DFT results

Task: estimate the r2SCAN+DMFT at 600 K result for Ca2CuNiN2 (space group Pmmm).
Answer: magnetic-ion share of the DMFT DOS at the gap edge where that share is smaller (0 if gapless or if a wide band sets the gap) 0.00 %